First-principles data

We ran r²SCAN on Na$_2$MoO$_4$ (No. 15) and found that its volume of the conventional unit cell is 763.3 Å³ and its number of atoms in the cell is 56.
When Ta$_2$Nb$_2$C$_3$Si (No. 160) is calculated with PBE, the cell volume (hexagonal axes, 24 atoms) is 306.5 Å³.